{"formula": "Hg4ZnSe5", "sg": "R3m", "xc": "PBEsol", "cell volume V (hexagonal axes) [Å³]": 826.4, "number of formula units Z": 3}